Computed values

When TaNb5 intermetallic in Cmmm, no. 65 is calculated with r²SCAN, the second-order elastic constant C11 is 223 GPa, the second-order elastic constant C12 is 176 GPa, the second-order elastic constant C13 is 138 GPa, the second-order elastic constant C22 is 217 GPa, the second-order elastic constant C23 is 145 GPa and the second-order elastic constant C33 is 257 GPa. When LuGe2 in Cmcm is calculated with r²SCAN, the second-order elastic constant C44 is 62.1 GPa, the second-order elastic constant C55 is 81.0 GPa and the second-order elastic constant C66 is 58.9 GPa. We ran r²SCAN on La2Ir3PtSi4 in P-4m2 and found that its second-order elastic constant C11 is 250 GPa, its second-order elastic constant C12 is 121 GPa, its second-order elastic constant C13 is 139 GPa, its second-order elastic constant C33 is 258 GPa, its second-order elastic constant C44 is 87.6 GPa and its second-order elastic constant C66 is 44.8 GPa. We ran r²SCAN on the barium indium silicide Ba8In2Si in C2/m, no. 12 and found that its second-order elastic constant C11 is 25.4 GPa, its second-order elastic constant C12 is 10.9 GPa, its second-order elastic constant C13 is 8.9 GPa, its second-order elastic constant C22 is 33.4 GPa, its second-order elastic constant C23 is 9.8 GPa and its second-order elastic constant C33 is 26.6 GPa. We ran r²SCAN on ScCuAl in P-62m and found that its second-order elastic constant C11 is 183 GPa, its second-order elastic constant C12 is 43.7 GPa, its second-order elastic constant C13 is 96.9 GPa, its second-order elastic constant C33 is 109 GPa and its second-order elastic constant C44 is 95.6 GPa. We ran r²SCAN on LaCuGa2 in Cmmm and found that its second-order elastic constant C44 is 57.3 GPa, its second-order elastic constant C55 is 42.5 GPa and its second-order elastic constant C66 is 62.5 GPa. When the lanthanum carbide La3C2 in P-3m1, no. 164 is calculated with r2SCAN+rVV10, the second-order elastic constant C11 is 105 GPa, the second-order elastic constant C12 is 36.1 GPa, the second-order elastic constant C13 is 11.2 GPa, the second-order elastic constant C33 is 54.9 GPa, the second-order elastic constant C44 is 4.1 GPa and the second-order elastic constant C14 is -1.5 GPa. When Sr2Ni2Rh intermetallic in Immm, no. 71 is calculated with r²SCAN, the second-order elastic constant C44 is 24.7 GPa, the second-order elastic constant C55 is 18.5 GPa and the second-order elastic constant C66 is 42.4 GPa. When Th2B2C3 in Pnnm, no. 58 is calculated with r²SCAN, the second-order elastic constant C11 is 296 GPa, the second-order elastic constant C12 is 116 GPa, the second-order elastic constant C13 is 109 GPa, the second-order elastic constant C22 is 384 GPa, the second-order elastic constant C23 is 60.2 GPa and the second-order elastic constant C33 is 254 GPa. We ran r²SCAN on the lanthanum nickel copper phosphide La2Ni4CuP3 in P-4m2, no. 115 and found that its second-order elastic constant C11 is 226 GPa, its second-order elastic constant C12 is 79.5 GPa, its second-order elastic constant C13 is 108 GPa, its second-order elastic constant C33 is 216 GPa, its second-order elastic constant C44 is 80.2 GPa and its second-order elastic constant C66 is 42.2 GPa. When the calcium iridium silicide CaIrSi3 in I4mm, no. 107 is calculated with r²SCAN, the second-order elastic constant C11 is 154 GPa, the second-order elastic constant C12 is 89.5 GPa, the second-order elastic constant C13 is 95.5 GPa, the second-order elastic constant C33 is 215 GPa, the second-order elastic constant C44 is 55.5 GPa and the second-order elastic constant C66 is 49.7 GPa. We ran r²SCAN on SrLa2Au3 intermetallic in Cmmm, no. 65 and found that its second-order elastic constant C11 is 88.7 GPa, its second-order elastic constant C12 is 53.5 GPa, its second-order elastic constant C13 is 48.5 GPa, its second-order elastic constant C22 is 84.3 GPa, its second-order elastic constant C23 is 41.1 GPa and its second-order elastic constant C33 is 88.9 GPa. When the lithium cobalt oxide LiCo2O4 in C2/c, no. 15 is calculated with r2SCAN+U, the second-order elastic constant C44 is 101 GPa, the second-order elastic constant C55 is 98.1 GPa, the second-order elastic constant C66 is 99.1 GPa, the second-order elastic constant C15 is 2.8 GPa, the second-order elastic constant C25 is -2.2 GPa and the second-order elastic constant C35 is 6.0 GPa. When the scandium ruthenium carbide Sc3RuC4 in Immm, no. 71 is calculated with r²SCAN, the second-order elastic constant C11 is 262 GPa, the second-order elastic constant C12 is 147 GPa, the second-order elastic constant C13 is 86.3 GPa, the second-order elastic constant C22 is 396 GPa, the second-order elastic constant C23 is 134 GPa and the second-order elastic constant C33 is 388 GPa. We ran r²SCAN on Co6Ni5Rh intermetallic in Cmmm, no. 65 and found that its second-order elastic constant C44 is 151 GPa, its second-order elastic constant C55 is 126 GPa and its second-order elastic constant C66 is 186 GPa. We ran r²SCAN on Cu2AuSiSe4 in I-42m and found that its second-order elastic constant C11 is 90.6 GPa, its second-order elastic constant C12 is 68.9 GPa, its second-order elastic constant C13 is 62.5 GPa, its second-order elastic constant C33 is 85.8 GPa, its second-order elastic constant C44 is 28.6 GPa and its second-order elastic constant C66 is 37.8 GPa. When TiMnRhAl intermetallic in I-4m2, no. 119 is calculated with r²SCAN, the second-order elastic constant C11 is 277 GPa, the second-order elastic constant C12 is 44.7 GPa, the second-order elastic constant C13 is 115 GPa, the second-order elastic constant C33 is 212 GPa, the second-order elastic constant C44 is 103 GPa and the second-order elastic constant C66 is 18.0 GPa. When Y2Pd5Ga5 intermetallic in Pmmm, no. 47 is calculated with r²SCAN, the second-order elastic constant C44 is 45.1 GPa, the second-order elastic constant C55 is 47.9 GPa and the second-order elastic constant C66 is 44.2 GPa. When Lu11Y5O24 in P1 is calculated with r²SCAN, the second-order elastic constant C44 is 73.5 GPa, the second-order elastic constant C55 is 67.5 GPa, the second-order elastic constant C66 is 67.8 GPa, the second-order elastic constant C14 is -0.4 GPa, the second-order elastic constant C15 is 0.0 GPa and the second-order elastic constant C16 is -0.2 GPa. We ran r²SCAN on Sr2Ni9Ga intermetallic in Cmmm, no. 65 and found that its second-order elastic constant C11 is 181 GPa, its second-order elastic constant C12 is 79.3 GPa, its second-order elastic constant C13 is 94.2 GPa, its second-order elastic constant C22 is 182 GPa, its second-order elastic constant C23 is 85.3 GPa and its second-order elastic constant C33 is 243 GPa. We ran r²SCAN on the strontium platinum zinc antimonide SrPt4ZnSb in R-3, no. 148 and found that its second-order elastic constant C15 is -0.4 GPa. When the hafnium iridium gallium germanide Hf3Ir3GaGe2 in P-62m, no. 189 is calculated with r²SCAN, the second-order elastic constant C11 is 372 GPa, the second-order elastic constant C12 is 150 GPa, the second-order elastic constant C13 is 139 GPa, the second-order elastic constant C33 is 321 GPa and the second-order elastic constant C44 is 93.9 GPa. We ran r²SCAN on the zinc gold fluoride ZnAu2F12 in C2/c, no. 15 and found that its second-order elastic constant C11 is 66.3 GPa, its second-order elastic constant C12 is 27.7 GPa, its second-order elastic constant C13 is 21.3 GPa, its second-order elastic constant C22 is 47.2 GPa, its second-order elastic constant C23 is 14.5 GPa and its second-order elastic constant C33 is 43.0 GPa. When Hf3PdPt2ZnIn2 in Amm2, no. 38 is calculated with r²SCAN, the second-order elastic constant C44 is 68.6 GPa, the second-order elastic constant C55 is 87.0 GPa and the second-order elastic constant C66 is 83.4 GPa.